DFT results

We ran r2SCAN+rVV10 on tetragonal NaCdOF (space group P4/mmm, #123) and found that its rigidity modulus is 46 GPa and its modulus of elasticity in tension is 120 GPa.
We ran DFT (r2SCAN) on tetragonal Sc$_{2}$Hf$_{2}$N (space group P4/mmm, #123) and found that its rigidity modulus is 50 GPa and its modulus of elasticity in tension is 132 GPa.
When rhombohedral BaPd$_{4}$O$_{8}$ (space group R$\bar{3}$m, #166) is calculated with DFT (r2SCAN), the rigidity modulus is 33.0 GPa, the modulus of elasticity in tension is 87.2 GPa, the Poisson's ratio ν is 0.32, the crystal density is 5.41 g/cm3, the modulus of hydrostatic compression is 76.3 GPa and the elastic anisotropy (universal index) is 2.5.
When Ti5MoSn2 (space group I4/mmm) is calculated with DFT (r2SCAN), the rigidity modulus is 53.8 GPa, the modulus of elasticity in tension is 142 GPa, the Poisson's ratio ν is 0.32, the crystal density is 6.75 g/cm3, the modulus of hydrostatic compression is 130 GPa and the elastic anisotropy (universal index) is 0.56.
When orthorhombic Ag$_{2}$ZnSnTe$_{2}$S$_{2}$ (space group Fmm2, #42) is calculated with r2SCAN+rVV10, the rigidity modulus is 14.7 GPa, the modulus of elasticity in tension is 40.4 GPa, the Poisson's ratio ν is 0.38, the crystal density is 5.57 g/cm3, the modulus of hydrostatic compression is 53.7 GPa and the elastic anisotropy (universal index) is 1.2.
When rhombohedral Zr$_{3}$Ni$_{8}$Al (space group R3m, #160) is calculated with DFT (r2SCAN), the rigidity modulus is 77.3 GPa, the modulus of elasticity in tension is 203 GPa, the Poisson's ratio ν is 0.31, the crystal density is 8.02 g/cm3, the modulus of hydrostatic compression is 181 GPa and the elastic anisotropy (universal index) is 0.16.
When Be2HfN2 (space group P63/mmc) is calculated with DFT (r2SCAN), the rigidity modulus is 201 GPa and the modulus of elasticity in tension is 472 GPa.
When rhombohedral SrGa$_{2}$As$_{2}$O$_{7}$ (space group R32, #155) is calculated with DFT (r2SCAN), the rigidity modulus is 22 GPa and the modulus of elasticity in tension is 59 GPa.
When Cs4Au3 (space group I-43d) is calculated with DFT (r2SCAN), the rigidity modulus is 5.0 GPa, the modulus of elasticity in tension is 13.0 GPa, the Poisson's ratio ν is 0.30, the crystal density is 5.91 g/cm3, the modulus of hydrostatic compression is 10.7 GPa and the elastic anisotropy (universal index) is 0.62.
We ran DFT (r2SCAN) on monoclinic Ca$_{2}$In$_{3}$Si$_{2}$ (space group C2/m, #12) and found that its rigidity modulus is 29.2 GPa, its modulus of elasticity in tension is 73.1 GPa, its Poisson's ratio ν is 0.25, its crystal density is 4.81 g/cm3, its modulus of hydrostatic compression is 48.4 GPa and its elastic anisotropy (universal index) is 0.83.
We ran DFT (r2SCAN) on monoclinic InAl$_{2}$P$_{3}$ (space group Cc, #9) and found that its rigidity modulus is 45 GPa and its modulus of elasticity in tension is 115 GPa.
We ran DFT (r2SCAN) on tetragonal Ba$_{4}$Sm$_{4}$Zn$_{2}$Ni$_{2}$Mn$_{2}$Fe$_{2}$O$_{21}$ (space group P$\bar{4}$m2, #115) and found that its rigidity modulus is 79 GPa and its modulus of elasticity in tension is 202 GPa.
When monoclinic thallium molybdate (Tl$_{2}$MoO$_{4}$) (space group C2, #5) is calculated with r2SCAN+rVV10, the rigidity modulus is 12 GPa and the modulus of elasticity in tension is 32 GPa.
We ran r2SCAN+rVV10 on orthorhombic Ag$_{2}$SnTe$_{2}$S (space group Cmc2$_{1}$, #36) and found that its rigidity modulus is 12.1 GPa, its modulus of elasticity in tension is 33.3 GPa, its Poisson's ratio ν is 0.38, its crystal density is 5.82 g/cm3, its modulus of hydrostatic compression is 46.1 GPa and its elastic anisotropy (universal index) is 0.40.
We ran r2SCAN+rVV10 on tetragonal Ba$_{2}$Ag$_{4}$BiAs$_{3}$ (space group P$\bar{4}$m2, #115) and found that its rigidity modulus is 22.9 GPa, its modulus of elasticity in tension is 61.5 GPa, its Poisson's ratio ν is 0.34, its crystal density is 7.77 g/cm3, its modulus of hydrostatic compression is 64.7 GPa and its elastic anisotropy (universal index) is 0.02.
When triclinic PdInF$_{6}$ (space group P$\bar{1}$, #2) is calculated with DFT (r2SCAN), the rigidity modulus is 22.9 GPa, the modulus of elasticity in tension is 55.9 GPa, the Poisson's ratio ν is 0.22, the crystal density is 5.13 g/cm3, the modulus of hydrostatic compression is 30.1 GPa and the elastic anisotropy (universal index) is 4.1.
When monoclinic RhTe$_{2}$S$_{6}$ (space group C2/m, #12) is calculated with r2SCAN+rVV10, the rigidity modulus is 14.7 GPa, the modulus of elasticity in tension is 38.5 GPa, the Poisson's ratio ν is 0.31, the crystal density is 4.49 g/cm3, the modulus of hydrostatic compression is 27.2 GPa and the elastic anisotropy (universal index) is 3.4.
When monoclinic Sr$_{2}$YVO$_{6}$ (space group C2/m, #12) is calculated with DFT (r2SCAN), the rigidity modulus is 57.8 GPa, the modulus of elasticity in tension is 154 GPa, the Poisson's ratio ν is 0.33, the crystal density is 5.17 g/cm3, the modulus of hydrostatic compression is 154 GPa and the elastic anisotropy (universal index) is 0.99.
We ran DFT (r2SCAN) on tetragonal ErMn$_{2}$Ge$_{2}$ (space group I4/mmm, #139) and found that its rigidity modulus is 50 GPa and its modulus of elasticity in tension is 125 GPa.
We ran DFT (r2SCAN) on monoclinic Sr$_{2}$NiRuGa$_{6}$ (space group C2/m, #12) and found that its rigidity modulus is 37.9 GPa, its modulus of elasticity in tension is 98.2 GPa, its Poisson's ratio ν is 0.30, its crystal density is 6.13 g/cm3, its modulus of hydrostatic compression is 79.3 GPa and its elastic anisotropy (universal index) is 3.4.
When La2RhSn4 (space group Amm2) is calculated with DFT (r2SCAN), the rigidity modulus is 33.7 GPa, the modulus of elasticity in tension is 86.6 GPa, the Poisson's ratio ν is 0.28, the crystal density is 7.49 g/cm3, the modulus of hydrostatic compression is 66.5 GPa and the elastic anisotropy (universal index) is 0.21.
When monoclinic CsHS$_{3}$ (space group P2$_{1}$, #4) is calculated with r2SCAN+rVV10, the rigidity modulus is 6 GPa and the modulus of elasticity in tension is 15 GPa.
We ran DFT (r2SCAN) on hexagonal LaHTe (space group P$\bar{6}$m2, #187) and found that its rigidity modulus is 44.4 GPa, its modulus of elasticity in tension is 108 GPa, its Poisson's ratio ν is 0.22, its crystal density is 6.41 g/cm3, its modulus of hydrostatic compression is 63.6 GPa and its elastic anisotropy (universal index) is 0.02.
We ran DFT (r2SCAN) on CaNi4Au8 (space group I4/mmm) and found that its rigidity modulus is 40.8 GPa, its modulus of elasticity in tension is 110 GPa, its Poisson's ratio ν is 0.34, its crystal density is 14.5 g/cm3 and its elastic anisotropy (universal index) is 0.42.